Simulation summary

Er3Ni2ZnB (Fd-3m) was studied in GGA-PBE, where its unit-cell volume (112 atoms) equals 2061 Å³ and its volume per atom equals 18.40 Å³.